DFT results

Within DFT-r2SCAN, strontium copper phosphide (SrCu$_2$P$_4$) in Fddd, orthorhombic is found to have a mean Bader atomic volume of strontium of 18.9 Å^3, a mean Bader atomic volume of copper of 14.0 Å^3 and a mean Bader atomic volume of phosphorus of 19.9 Å^3.